The (100) surface of CaVAs2O8 (C2/m) (12.0 Å film) was studied in r2SCAN meta-GGA, where its largest spin moment on one atom equals 0.190 μB.
A (0 1 0) slab of BaMnF$_4$ (Cmc2$_1$) (7.5 Å slab) was studied in HSEsol (remark: not the ground state), where its largest spin moment on one atom equals 4.379 μB.
Within mBJ, YTiSi2O7 (C2) is found to have a largest spin moment on one atom of 0.905 μB.
Within r2SCAN meta-GGA, the $\mathrm{Re_{Mg}}$ defect in MgO (1 out of 27) (remark: doubtful) is found to have a largest spin moment on one atom of 0.613 μB.